{"compound": "Al2 As1 B1 N4", "space_group": "Pm, #6", "method": "PET-OMat-S (machine-learned potential)", "cell volume V [Å³]": 78.04, "number of formula units Z": 1}